Computed values

formula & method & remark & threshold voltage shift [V] & thickness added by the inserted layer [Å] & energy relative to the crystalline oxide, normalised per cation [eV] \\
\hline
a-SiO$_2$/largely crystalline HfO$_2$ with a mixed AgO_x–CO_x layer (75% Ag, 25% C) & r2SCAN & a learned potential made the glass & -0.906 & 2.365 & -0.076 \\